formula; space group; method; volume of the unit cell [Å³]; number of formula units Z
Ge₃SiO₈; C2/m; r2SCAN; 214.6; 2